A fluorine-on-selenium substitution (F_Se) in ordered CdSe0.25S0.75 [R3m, rhombohedral] was studied in r2SCAN+rVV10 with HSE06 band edges, where its transition level (+/−) above E_v equals 1.58 eV and its transition level (+/−) below E_c equals 0.13 eV.

Within optB86b-vdW, Sn2O3 [R-3] is found to have a net spin moment of 0.00 μB/atom.

RbGeVI6 [P312, trigonal] was studied in r2SCAN+U+rVV10 shifted to the HSE06 gap, where its RI at 589 nm (polarization ⊥ c) equals 2.36 and its index of refraction along c at a wavelength of 589 nm equals 2.31.

Within r2SCAN+D3(BJ), Ga2O3 [Pnma] is found to have a hole effective mass (harmonic mean over directions) of 2.936 m₀.

Within r2SCAN+rVV10, C22H28Cd2Cl2N4O6 [P-1, triclinic] is found to have a Pugh's ratio B/G of 2.55, a longitudinal wave speed c_L of 3.23 km s⁻¹, a speed of sound (transverse waves) of 1.64 km s⁻¹, a Debye sound velocity v_D of 1.84 km s⁻¹, a Debye temperature of 249 K and a κ_min of 0.75 W/m·K.

Within r2SCAN+U, LaCr2CmO6 [Pmc21] is found to have a number of 5d electrons per lanthanum atom in filled states of 1.2, a centroid of the occupied La 5d PDOS (E_VBM = 0) of -3.63 eV, a number of 4f electrons per lanthanum atom in filled states of 0.2, a centroid of the occupied La 4f PDOS (E_VBM = 0) of -2.60 eV, a number of 3d electrons per chromium atom in filled states of 4.1 and a centroid of the occupied Cr 3d PDOS (E_VBM = 0) of -2.34 eV.

YH2(110) on CoSb3(110) was studied in r2SCAN+rVV10, where its shortest nearest-neighbour distance across the interface equals 1.60 Å.

amorphous Si76N24 at 2.463 g/cm³ was studied in r2SCAN+rVV10 (remark: a learned potential made the glass; this method failed its lab check; its conductivities tend to be low), where its 600 K thermal conductivity by the Allen-Feldman (AF) method equals 0.904 W/m·K.